formula  symmetry  method  result
L12 ThRh₃  -  PET-OMATPES (a learned potential that was trained on r2SCAN), at its own relaxed structure and not DFT's  unit cell volume (Z = 1) 69.48 Å³
Cu3 Li1  Pm3̄m  GGA-PBE  volume of the conventional unit cell (Z = 1) 48.82 Å³; volume per atom 12.21 Å³